DFT results

Au₃Cu (space group I4/mmm) ((100) biaxial strain, ε = +1.2%) was studied in r²SCAN, where its lowest optical phonon at the zone centre (negative if imaginary) equals 70.45 cm⁻¹.
Ru₃InSi₂ (space group P4/mmm) was studied in PBEsol, where its lowest optical phonon at the zone centre (negative if imaginary) equals 15.43 cm⁻¹.
Cu₂SnSiO₆ (space group Pmm2) (+0.75% [100]/[010] shear strain) was studied in PET-OMat-S (machine-learned potential) (remark: not the ground state), where its lowest optical phonon at the zone centre (negative if imaginary) equals 27.51 cm⁻¹.
Pd₅Hg (space group Cmmm) was studied in PET-OMat-S (machine-learned potential), where its lowest optical phonon at the zone centre (negative if imaginary) equals 93.54 cm⁻¹.
Within r²SCAN, KRbTl₂O₂ (space group Cm) ((010) biaxial strain, ε = -0.8%) is found to have a lowest optical phonon at the zone centre (negative if imaginary) of 52.04 cm⁻¹, a mean electronic relative permittivity of 4.571 and a long-wavelength refractive index (mean over directions) of 2.138.
Ag₂GeS₂Te (space group Cmc2₁) (+4.5% [010]/[001] shear strain) was studied in HSE06, where its lowest optical phonon at the zone centre (negative if imaginary) equals 29.44 cm⁻¹.
Within optPBE-vdW, Ta2WAl (space group P4/mmm) is found to have a lowest optical phonon at the zone centre (negative if imaginary) of 113.8 cm⁻¹.
Within r²SCAN, RbLaIn₂Cl₆ (space group R3) ((101̄0) biaxial strain, ε = +0.8%) is found to have a lowest optical phonon at the zone centre (negative if imaginary) of 34.53 cm⁻¹, a mean electronic relative permittivity of 3.065 and a long-wavelength refractive index (mean over directions) of 1.751.
Within PBEsol, Na₂ZnO₂ (space group R3̄m) (cell parameters taken from Na₂NiO₂) is found to have a lowest optical phonon at the zone centre (negative if imaginary) of 90.00 cm⁻¹.
Cu₂HgGeTe₂SSe (space group Cm) (-1.2% uniaxial deformation along [001]) was studied in r²SCAN, where its lowest optical phonon at the zone centre (negative if imaginary) equals 25.22 cm⁻¹.
Within HISS, Nb2RuCu (space group P4/mmm) is found to have a lowest optical phonon at the zone centre (negative if imaginary) of 141.3 cm⁻¹.
Within HSE03, Sc₆SiGeC₂ (space group Fm3̄m) is found to have a lowest optical phonon at the zone centre (negative if imaginary) of 86.34 cm⁻¹.
Within SevenNet-l3i5 (machine-learned potential), SbB₃P₂As₂ (space group P3m1) is found to have a lowest optical phonon at the zone centre (negative if imaginary) of 15.78 cm⁻¹.
chalcopyrite CdGeAs₂ was studied in SevenNet-l3i5 (machine-learned potential), where its lowest optical phonon at the zone centre (negative if imaginary) equals 47.19 cm⁻¹.
Within MACE-MPA-0 (machine-learned potential), NiZnTe (space group F4̄3m) is found to have a lowest optical phonon at the zone centre (negative if imaginary) of 130.5 cm⁻¹.
SrCuTeF (space group P4/nmm) was studied in PBEsol (remark: doubtful: two programs disagree under PBEsol), where its lowest optical phonon at the zone centre (negative if imaginary) equals 14.86 cm⁻¹.